Calculations on the silicon vacancy in chalcopyrite BeSiAs₂ with r2SCAN with HSE06 band edges (remark: further charges may be stable) yield a transition level above valence band (-2/-3) of 1.60 eV and a transition level below conduction band (-2/-3) of 0.06 eV.